First-principles data

We ran r2SCAN shifted to the HSE06 gap on CuNpF6 (I4/m) and found that its n<sub>∞</sub> is 1.51, its high-frequency dielectric constant is 2.27, its refractive index at 589 nm is 1.53, its optical birefringence (λ → ∞) is 0.008, its optical anisotropy Δn (589 nm) is 0.021 and its Abbe number (ν<sub>d</sub>) is 25.
We ran r2SCAN+U shifted to the HSE06 gap on SrFeO3 (P21/m) and found that its n<sub>∞</sub> is 2.36, its high-frequency dielectric constant is 5.57, its refractive index at 589 nm is 2.45, its optical birefringence (λ → ∞) is 0.719, its optical anisotropy Δn (589 nm) is 0.894 and its direct absorption onset at α = 1 μm⁻¹ is 1.93 eV.
When F6 Fr2 Na1 Sc1 (Fm-3m, No. 225) is calculated with r2SCAN shifted to the HSE06 gap, the n<sub>∞</sub> is 1.56, the high-frequency dielectric constant is 2.42, the refractive index at 589 nm is 1.57, the Abbe number (ν<sub>d</sub>) is 80, the direct absorption onset at α = 1 μm⁻¹ is 8.76 eV and the calculated E<sub>onset</sub> − E<sub>g</sub> is 0.02 eV.
In the lab, K2SO4 (Pnma) shows a refractive index of 1.495 (at 589 nm) and a size of the birefringence of 0.004. We ran r2SCAN shifted to the HSE06 gap on arcanite (K<sub>2</sub>SO<sub>4</sub>) and found that its n<sub>∞</sub> is 1.54, its high-frequency dielectric constant is 2.38, its refractive index at 589 nm is 1.55, its optical birefringence (λ → ∞) is 0.006, its optical anisotropy Δn (589 nm) is 0.006 and its Abbe number (ν<sub>d</sub>) is 86.
We ran r2SCAN shifted to the HSE06 gap on Ca2 F1 N1 (Fd-3m, No. 227) and found that its n<sub>∞</sub> is 2.00, its high-frequency dielectric constant is 4.02, its refractive index at 589 nm is 2.10, its Abbe number (ν<sub>d</sub>) is 13, its direct absorption onset at α = 1 μm⁻¹ is 3.04 eV and its calculated E<sub>onset</sub> − E<sub>g</sub> is 0.04 eV.
When Ag1 O6 Pm3 (P-1, No. 2) is calculated with r2SCAN shifted to the HSE06 gap, the n<sub>∞</sub> is 2.23, the high-frequency dielectric constant is 4.98, the refractive index at 589 nm is 2.39, the optical birefringence (λ → ∞) is 0.420, the optical anisotropy Δn (589 nm) is 0.589 and the direct absorption onset at α = 1 μm⁻¹ is 2.66 eV.
We ran r2SCAN shifted to the HSE06 gap on Sr2PtHfO6 (C2/m) and found that its n<sub>∞</sub> is 2.14, its high-frequency dielectric constant is 4.59, its refractive index at 589 nm is 2.20, its optical birefringence (λ → ∞) is 0.018, its optical anisotropy Δn (589 nm) is 0.020 and its Abbe number (ν<sub>d</sub>) is 27.
We ran r2SCAN shifted to the HSE06 gap on B2 Ca1 O6 Pd1 (R-3, No. 148) and found that its n<sub>∞</sub> is 2.19, its high-frequency dielectric constant is 4.80, its refractive index at 589 nm is 2.33, its optical birefringence (λ → ∞) is 0.294, its optical anisotropy Δn (589 nm) is 0.372 and its Abbe number (ν<sub>d</sub>) is 10.
When Au1 Bi2 Cs3 K2 (R-3m, No. 166) is calculated with r2SCAN+rVV10 shifted to the HSE06 gap, the n<sub>∞</sub> is 2.78, the high-frequency dielectric constant is 7.70, the refractive index at 589 nm is 3.92, the optical birefringence (λ → ∞) is 0.593, the optical anisotropy Δn (589 nm) is 1.642 and the direct absorption onset at α = 1 μm⁻¹ is 1.65 eV.
When H1 O12 P4 Sm1 (P-1, No. 2) is calculated with r2SCAN shifted to the HSE06 gap, the n<sub>∞</sub> is 1.59, the high-frequency dielectric constant is 2.52, the refractive index at 589 nm is 1.60, the optical birefringence (λ → ∞) is 0.037, the optical anisotropy Δn (589 nm) is 0.038 and the Abbe number (ν<sub>d</sub>) is 79.
When MoSBr (F-43m) is calculated with r2SCAN shifted to the HSE06 gap, the n<sub>∞</sub> is 2.93, the high-frequency dielectric constant is 8.56, the refractive index at 589 nm is 3.36, the direct absorption onset at α = 1 μm⁻¹ is 2.11 eV, the calculated E<sub>onset</sub> − E<sub>g</sub> is 0.32 eV and the direct absorption onset at α = 10 μm⁻¹ is 2.50 eV.
Experiment gives PbF2 (Fm-3m) a refractive index of 1.73 (cubic, at 2000 nm) and an electronic permittivity of 2.9 (fluorite, approximate value). We ran r2SCAN shifted to the HSE06 gap + SOC on PbF2 (Fm-3m) and found that its n<sub>∞</sub> is 1.83, its high-frequency dielectric constant is 3.36, its refractive index at 589 nm is 1.87, its Abbe number (ν<sub>d</sub>) is 30, its direct absorption onset at α = 1 μm⁻¹ is 5.45 eV and its calculated E<sub>onset</sub> − E<sub>g</sub> is 0.13 eV.